AuPO4 (C2/c)
functional: r2SCAN
unit cell volume (Z = 4): 340.1 Å³